r2SCAN predicts that Cu₁₇Mg₇O₂₄ in Pmm2, #25 has a net magnetic moment μ of 0.02 μB per atom.

r2SCAN+rVV10 predicts that SrAgSnTe₃ in P2₁/m, #11 has an average Bader volume per Ag atom of 20.8 Å3, an average Bader volume per Sr atom of 20.5 Å3, an average Bader volume per Sn atom of 22.8 Å3 and an average Bader volume per Te atom of 40.6 Å3.

PBEsol+DMFT at 600 K with J = 0.25 eV, paramagnetic gives cubic perovskite BaMoO3 in Pm-3m (j: 0.25, double counting: following, bands: pbesol, kelvin: 600) a DMFT-calculated electronic gap of the paramagnet of 0.0 eV, a m*/m_band (DMFT) of 1.38, a DMFT-calculated electronic heat capacity coefficient per f.u. of 7.4 mJ/(mol K²), a largest long-lived local moment along one axis in paramagnetic DMFT of 0.34 μ_B and a maximum root-mean-square z component of the instantaneous local moment in DMFT of 1.64 μ_B.

r2SCAN+rVV10 gives bilayer Nb₂AgSe₄ a kn of 72.8 GPa/nm, a shear stiffness Ks of 8.82 GPa/nm and a van der Waals gap (nucleus to nucleus) of 3.13 Å.

HSE12s predicts that La₃Sc₃P₂As₃Sb in Cm, #8 has a V/N of 25.5 Å^3/atom.

HSE06 predicts that ordered Na₀.₅Li₁.₅BF₅ in C2/m, #12 has a theoretical Eg (direct) of 9.644 eV.

HSE06+SOC predicts that n-type conduction in ordered CuIn₀.₅Al₀.₅SeS in P1, #1 has a maximum PF/τ at 300 K of 1.7 ×10¹⁰ W/(m K² s), a maximum PF/τ at 600 K of 4.5 ×10¹⁰ W/(m K² s) and a maximum PF/τ at 900 K of 8.1 ×10¹⁰ W/(m K² s).

r2SCAN+rVV10 gives CaSn₂S₄ in Pnma, #62 a number of electrons in occupied 5s states per Sn atom of 1.5, a Sn 5s-band center vs. VBM (occupied states) of -6.46 eV, a number of electrons in occupied 5p states per Sn atom of 1.8, a number of electrons in occupied 3p states per S atom of 4.8 and a S 3p-band center vs. VBM (occupied states) of -2.75 eV.

r2SCAN gives SrPt₂Ga₂ in P4/nmm, #129 a number of electrons in occupied 5d states per Pt atom of 9.1, an occupied Pt 5d band centre relative to EF of -3.53 eV, a number of electrons in occupied 4s states per Ga atom of 1.3, an occupied Ga 4s band centre relative to EF of -6.74 eV, a number of electrons in occupied 4p states per Ga atom of 2.2 and an occupied Ga 4p band centre relative to EF of -3.39 eV.

r2SCAN gives ThPt3B in P4mm an E_f of -1.00 eV/atom.

r2SCAN+rVV10 gives a neutral missing Zr atom in ZrSe₃ in P2₁/m, #11 (Zr-rich) a ΔM_net of 0.0 μ_B.

r2SCAN gives Ni₈Au in I4/mmm, #139 a density of states at the Fermi level of 1.28 per eV per atom.

r2SCAN predicts that Dy₂S₃ in Pnma, #62 (gap: G0W0, wavelength: 589, thickness: 500) (remark: 4f levels left out) has a theoretical Kane energy at the minimum direct band gap of 0.00 eV.

Experimentally, unstrained Pd (Fm-3m) has a band gap of 0 eV (a metal, no gap). HSE06 gives dhcp Pd in P6₃/mmc, #194 (-0.8% uniaxial strain along [11-20]) a theoretical band gap of 0.00 eV.

r2SCAN+rVV10 predicts that (NH₄)₂RuCl₆ in Fm-3m, #225 has a hole effective density of states (Nv) at 300 K of 5.3e+20 cm^-3, a splitting between the top valence band and the next same-spin band of 1.06 eV and an E_VBM − E_VBM(opposite spin) of 0.54 eV.

r2SCAN predicts that LaYIn₂ in Pmmm, #47 has a La-site Vzz of 7.40 ×10²¹ V/m², an asymmetry parameter of the electric field gradient at La of 0.08, a La quadrupolar coupling constant CQ (absolute value) of 36.8 MHz, a highest pure quadrupole resonance frequency of lanthanum of 7.89 MHz, an Y-site Vzz of 2.00 ×10²¹ V/m² and an asymmetry parameter of the electric field gradient at Y of 0.30.